Simulation summary

r2SCAN+rVV10 gives P4/nmm BaHI(001)/P63/mmc BN(0001) an interface separation energy of 0.23 J/m², a shortest interatomic distance across the interface of 3.58 angstrom and an interface dipole barrier of 0.19 eV.

r2SCAN+rVV10 gives Pnma Cr3C2(100)/Fddd Sc2Te3(001) (remark: this method failed a lab check: work of separation) an interface separation energy of 1.66 J/m².

r2SCAN+rVV10 predicts that F-43m GaSb(110)/Cmcm BaPdS2(110), lattice match 2 has an interface separation energy of 0.433 J/m², a shortest interatomic distance across the interface of 2.49 angstrom and an interface dipole barrier of 1.39 eV.

r2SCAN+rVV10 gives P21/m MoTe2(001)/Pmc21 AlGaN2(100) [wurtzite (11-20)], lattice match 3 (remark: this method failed a lab check: work of separation) an interface separation energy of 0.364 J/m².

r2SCAN+rVV10 gives R-3m Bi2Te3(0001)/F-43m ZnTe(111)B an interface separation energy of 0.320 J/m² and a shortest interatomic distance across the interface of 2.72 angstrom.

r2SCAN+rVV10 gives P63/mmc Nb2GaC(0001) on Fm-3m HfN(100) an interface separation energy of 2.89 J/m², a shortest interatomic distance across the interface of 2.71 angstrom and a V_CPD of 2.55 eV.

r2SCAN+rVV10 predicts that Pnma LaAsTe(100)/P63mc CuI(10-10) has an interface separation energy of 0.75 J/m², a shortest interatomic distance across the interface of 2.32 angstrom and an interface dipole barrier of -1.45 eV.

r2SCAN+rVV10 predicts that Pb(111) on Pd2Si(10−11) (Fe2P structure) has a work of interfacial separation per unit area of 1.64 J/m², a work of adhesion (capped at twice the metal surface energy) of 0.93 J/m², a contact angle θ of 0 deg and a separation between the metal and substrate slabs of 1.69 angstrom.

r2SCAN+rVV10 predicts that I41/a SrMoO4(101)/R-3c Al2O3(01-12) has an interface separation energy of 0.913 J/m², a shortest interatomic distance across the interface of 1.89 angstrom and an interface dipole barrier of -2.07 eV.

r2SCAN+rVV10 predicts that P-4m2 AlInAs2(100) [zincblende (110)]/P63/m Ba4Ta2O9(10-10) has an interface separation energy of 0.96 J/m², a shortest interatomic distance across the interface of 1.77 angstrom and an interface dipole barrier of 2.61 eV.

r2SCAN+rVV10 predicts that Fm-3m LuS(100)/Cc Ga2Se3(010) (remark: this method failed a lab check: work of separation) has an interface separation energy of 1.36 J/m².

r2SCAN+rVV10 gives Ag(001) on Nb2O5(100) (B-type pentoxide structure) (remark: this method failed a lab check: a work of adhesion's change between two substrates) a work of interfacial separation per unit area of 0.78 J/m², a work of adhesion (capped at twice the metal surface energy) of 0.78 J/m² and a contact angle θ of 114 deg.

r2SCAN+rVV10 predicts that Fm-3m Al(100) on Pm-3m BaSnO3(100), fit 2 (remark: this method failed a lab check: work of separation) has an interface separation energy of 2.21 J/m².

r2SCAN+rVV10 predicts that Cmcm LaRh(010)/Fm-3m Au(100) has an interface separation energy of 2.63 J/m², a shortest interatomic distance across the interface of 3.05 angstrom and a V_CPD of -2.25 eV.

r2SCAN+rVV10 gives Fm-3m Li3Sb(111)/Fm-3m Mg2Sn(111) an interface separation energy of 1.16 J/m², a shortest interatomic distance across the interface of 2.81 angstrom and an interface dipole barrier of -0.473 eV.

r2SCAN+rVV10 predicts that Pm-3m ScRh3(110)/Fm-3m Mg2Si(111) (remark: this method failed a lab check: work of separation) has an interface separation energy of 3.43 J/m².

r2SCAN+rVV10 predicts that I4/mmm Sr4As2O(110)/I-42d CuInSe2(101) has an interface separation energy of 1.04 J/m², a shortest interatomic distance across the interface of 2.57 angstrom and an interface dipole barrier of -2.84 eV.

r2SCAN+rVV10 gives I-42d ZnGeAs2(110)/I-42d CuGaSe2(110) an interface separation work (W_sep) of 1.38 J/m², a shortest interatomic distance across the interface of 2.33 angstrom and an interface dipole potential step of -0.01 eV.

r2SCAN+rVV10 predicts that P-43m Cu3NbS4(100)/Amm2 BaTiO3(100) has an interface separation energy of 0.87 J/m², a shortest interatomic distance across the interface of 1.98 angstrom and an interface dipole barrier of 1.21 eV.

r2SCAN+rVV10 predicts that Pnma SrSnO3(001) on P21/c LaTaO4(100) has an interface separation energy of 1.34 J/m², a shortest interatomic distance across the interface of 2.41 angstrom and an interface dipole barrier of 0.0375 eV.

r2SCAN+rVV10 predicts that Pm-3m KMgF3(100)/P41212 MgAs4(101) has an interface separation energy of 0.458 J/m², a shortest interatomic distance across the interface of 1.93 angstrom and an interface dipole barrier of -0.966 eV.

r2SCAN+rVV10 predicts that P21/c Ca3WO6(010)/I-42d ZnSiAs2(110) has an interface separation energy of 1.41 J/m², a shortest interatomic distance across the interface of 1.67 angstrom and an interface dipole barrier of -1.74 eV.

r2SCAN+rVV10 gives F-43m AlSb(100)/I-4 ZnIn2Te4(100) an interface separation energy of 1.75 J/m², a shortest interatomic distance across the interface of 2.63 angstrom and an interface dipole barrier of -0.0540 eV.

r2SCAN+rVV10 predicts that I4/mmm PbF4(001)/P4/nmm LaCuOS(001) has an interface separation energy of 2.13 J/m² and a shortest interatomic distance across the interface of 1.83 angstrom.